Computed values

[r2SCAN] Ca2Rh5GeSi2 (space group P4/mbm): unscreened plasma frequency = 2.87 eV, root-mean-square Fermi velocity = 4.61 ×10⁵ m/s, product of electrical resistivity ρ and carrier mean free path λ = 28.8 ×10⁻¹⁶ Ω m², minimum plasma energy ħω_p = 1.95 eV, largest principal plasma frequency = 4.14 eV, electrical resistivity times electron mean free path (ρ·λ) for transport along the best axis = 14.7 ×10⁻¹⁶ Ω m²
[r2SCAN] Zr3IrPt2Al3 (space group P-62m): unscreened plasma frequency = 3.03 eV, root-mean-square Fermi velocity = 3.44 ×10⁵ m/s, product of electrical resistivity ρ and carrier mean free path λ = 21.1 ×10⁻¹⁶ Ω m², minimum plasma energy ħω_p = 2.38 eV, largest principal plasma frequency = 4.03 eV, electrical resistivity times electron mean free path (ρ·λ) for transport along the best axis = 12.8 ×10⁻¹⁶ Ω m²
[r2SCAN] ordered YMg0.5Zn0.5 (space group P4/mmm): unscreened plasma frequency = 3.01 eV, root-mean-square Fermi velocity = 2.89 ×10⁵ m/s, product of electrical resistivity ρ and carrier mean free path λ = 17.6 ×10⁻¹⁶ Ω m², minimum plasma energy ħω_p = 2.75 eV, largest principal plasma frequency = 3.47 eV, electrical resistivity times electron mean free path (ρ·λ) for transport along the best axis = 13.5 ×10⁻¹⁶ Ω m²
[r2SCAN] V4Cr3Fe (space group P4/mmm): unscreened plasma frequency = 4.83 eV, root-mean-square Fermi velocity = 4.23 ×10⁵ m/s, product of electrical resistivity ρ and carrier mean free path λ = 10.2 ×10⁻¹⁶ Ω m², minimum plasma energy ħω_p = 4.71 eV, largest principal plasma frequency = 5.06 eV, electrical resistivity times electron mean free path (ρ·λ) for transport along the best axis = 9.93 ×10⁻¹⁶ Ω m²